Simulation summary

1. UCoGa₅ (space group P4/mmm, #123), Ir replacing Co, 1 out of 4: r²SCAN+rVV10 density of electronic states g(E) within roughly 0.4 eV on either side of the Fermi level 0.734 states/eV per atom